Computed values

Ba$_{3}$Mg$_{3}$In$_{8}$ in Immm
functional: r2SCAN
colour CIELAB (L*): 83
colour CIELAB (a*): 0.00
colour CIELAB (b*): -1
colour CIELAB (C*): 1

Mg3Rh2Pt in P-3m1
functional: r2SCAN
colour CIELAB (L*): 83
colour CIELAB (a*): -1
colour CIELAB (b*): 6
colour CIELAB (C*): 6

La$_{4}$Sb$_{2}$Te in I$\bar{4}$2d
functional: r2SCAN+rVV10
colour CIELAB (L*): 57
colour CIELAB (a*): 0.00
colour CIELAB (b*): -10
colour CIELAB (C*): 10

Pt4GaSi in P4/mmm
functional: r2SCAN
colour CIELAB (L*): 83
colour CIELAB (a*): -4
colour CIELAB (b*): 8
colour CIELAB (C*): 9

Ti$_{4}$MoCu in P4/mmm
functional: r2SCAN
colour CIELAB (L*): 81
colour CIELAB (a*): 0.00
colour CIELAB (b*): 6
colour CIELAB (C*): 6

ScRhPtCu in F$\bar{4}$3m
functional: r2SCAN
colour CIELAB (L*): 82
colour CIELAB (a*): -1
colour CIELAB (b*): 11
colour CIELAB (C*): 11

Hf6TaSn in Pm-3
functional: r2SCAN
colour CIELAB (L*): 79
colour CIELAB (a*): 6
colour CIELAB (b*): 3
colour CIELAB (C*): 7

Hf$_{2}$TiPdN in P4/mmm
functional: r2SCAN
colour CIELAB (L*): 75
colour CIELAB (a*): 0.00
colour CIELAB (b*): -1
colour CIELAB (C*): 1

BaPtSn2 in R-3m
functional: r2SCAN
colour CIELAB (L*): 68
colour CIELAB (a*): 3
colour CIELAB (b*): 1
colour CIELAB (C*): 3

Ag$_{3}$Au$_{2}$In$_{2}$ in C2/m
functional: r2SCAN
colour CIELAB (L*): 91
colour CIELAB (a*): 0.00
colour CIELAB (b*): 2
colour CIELAB (C*): 2

TaPd$_{2}$Au$_{6}$ in C2/m
functional: r2SCAN
colour CIELAB (L*): 81
colour CIELAB (a*): -2
colour CIELAB (b*): -5
colour CIELAB (C*): 5

La$_{3}$SnO in C2/m
functional: r2SCAN+rVV10
colour CIELAB (L*): 72
colour CIELAB (a*): 2
colour CIELAB (b*): 2
colour CIELAB (C*): 2

Cs$_{2}$PdAuBr$_{6}$ in I4/mmm
functional: r2SCAN+rVV10
colour CIELAB (L*): 59
colour CIELAB (a*): 6
colour CIELAB (b*): 27
colour CIELAB (C*): 27

TaRh$_{3}$Zn$_{2}$ in Cmmm
functional: r2SCAN
colour CIELAB (L*): 75
colour CIELAB (a*): 1
colour CIELAB (b*): -2
colour CIELAB (C*): 2

Mg$_{3}$Au$_{5}$ in P4/mmm
functional: r2SCAN
colour CIELAB (L*): 91
colour CIELAB (a*): 1
colour CIELAB (b*): 10
colour CIELAB (C*): 10

CoTe$_{2}$I in P$\bar{1}$
functional: r2SCAN+rVV10
colour CIELAB (L*): 75
colour CIELAB (a*): -1
colour CIELAB (b*): 4
colour CIELAB (C*): 5